Calculated properties

crystal & functional & unit cell volume (8 atoms) [Å³] & volume per atom [Å³] \\
\hline
rock-salt tin antimonide & GGA-PBE & 237.1 & 29.64 \\